monoclinic Mo4O11 (Pc) was studied in r2SCAN+U, where its unit cell volume equals 452.4 Å³ and its number of formula units Z equals 2.